First-principles data

r²SCAN50 gives BN in F-43m a unit cell volume (Z = 4) of 45.69 Å³.

DFT-PBEsol predicts that B5PN2Sb2 in Imm2 has a unit cell volume (Z = 2) of 226.6 Å³.

DFT-r2SCAN predicts that NbPd in Pmma has a unit cell volume of 64.61 Å³ and a number of atoms in the cell of 4.

DFT (LDA) gives inverse Heusler Fe2CoSi in F-43m a unit cell volume (16 atoms) of 164.2 Å³.

rev-vdW-DF2 predicts that GaSCl in Amm2 has a unit cell volume (Z = 2) of 156.0 Å³ and a volume per atom of 26.01 Å³.

DFT-HSE06 predicts that Sc3SiN in P4/mbm has a unit cell volume of 162.1 Å³, a number of atoms in the cell of 10 and a volume per atom of 16.21 Å³.

DFT-r2SCAN predicts that SrRhNi in Imma has a unit cell volume (12 atoms) of 212.6 Å³.

DFT-r2SCAN predicts that K2CuVTe4 in Fddd has a unit cell volume (Z = 8) of 2164 Å³ and a volume per atom of 33.82 Å³.

DFT (LDA) gives Sn2SSe2Te in P3m1 (remark: doubtful: it relaxed to a cell whose proportions differ from the given one's by over 8%) a unit cell volume (6 atoms) of 148.9 Å³.

PET-MAD-S 1.6 (machine-learned potential) predicts that Sc3Pt2 in P-3m1 has a unit cell volume of 101.5 Å³ and a number of atoms in the cell of 5.

DFT-r2SCAN predicts that K2B2ZrO6 in R-3m has a unit cell volume (hexagonal axes) of 424.4 Å³ and a number of atoms in the cell of 33.

rev-vdW-DF2 predicts that TaPtS4 in C2/m has a unit cell volume (Z = 2) of 234.9 Å³.

DFT-HSE06 gives NaCuInGaTe4 in I-4 a unit cell volume (16 atoms) of 519.2 Å³.

SevenNet-l3i5 (machine-learned potential) predicts that MgLiNiIn in I-4m2 has a unit cell volume of 127.5 Å³, a number of atoms in the cell of 8 and a volume per atom of 15.94 Å³.

PET-OMat-S (machine-learned potential) gives Al3P2N in Cmc21 a unit cell volume of 398.9 Å³ and a number of formula units Z of 4.

DFT-PBEsol predicts that Au2CuIn3Sn6 in Cm has a unit cell volume (Z = 2) of 593.4 Å³ and a volume per atom of 24.72 Å³.

DFT-r2SCAN gives BaCaRh4 in F-43m a unit cell volume of 455.0 Å³ and a number of formula units Z of 4.

LAK predicts that RbCsMgBrCl3 in I4mm has a unit cell volume (14 atoms) of 435.2 Å³ and a volume per atom of 31.09 Å³.

DFT-PBEsol gives BaLa2BeO5 in I4/mcm a unit cell volume (Z = 4) of 493.2 Å³.

DFT-PBEsol predicts that NaGaPH in P63mc has a unit cell volume (8 atoms) of 135.5 Å³ and a volume per atom of 16.94 Å³.

r²SCAN+rVV10 gives ZnBeS2 in I-42d a unit cell volume (16 atoms) of 266.2 Å³.

r²SCAN+rVV10 predicts that C12H10Cl2N2O4Pd in P-1 has a unit cell volume of 328.0 Å³ and a number of atoms in the cell of 31.

r²SCAN+D3(BJ) gives K2NaCl3 in P-3m1 a unit cell volume of 162.1 Å³ and a number of atoms in the cell of 6.

MACE-MPA-0 (machine-learned potential) gives ZrTaV6 in Amm2 a unit cell volume of 243.9 Å³, a number of atoms in the cell of 16 and a volume per atom of 15.24 Å³.

MACE-MPA-0 (machine-learned potential) predicts that GaAl2BAs4 in Pmm2 has a unit cell volume (8 atoms) of 168.5 Å³.

MACE-MPA-0 (machine-learned potential) gives CoFePt2Ni4 in Pmmm a unit cell volume (Z = 1) of 99.56 Å³.

DFT-PBE predicts that ZnSnBi2 in R3m has a unit cell volume (hexagonal axes) of 430.0 Å³ and a number of atoms in the cell of 12.

DFT-PBEsol predicts that Ga6PSb5 in C2 has a unit cell volume (Z = 2) of 645.9 Å³.

r²SCAN+rVV10 gives defect chalcopyrite ZnAl2Te4 a unit cell volume of 425.7 Å³, a number of formula units Z of 2 and a volume per atom of 30.41 Å³.

DFT-PBEsol predicts that CoRhGe in Pnma has a unit cell volume (12 atoms) of 150.1 Å³.

DFT-r2SCAN predicts that Ag3Sn in Pm-3m has a unit cell volume of 75.52 Å³ and a number of atoms in the cell of 4.

TM predicts that Ir5Al6 in Immm has a unit cell volume of 310.8 Å³ and a number of formula units Z of 2.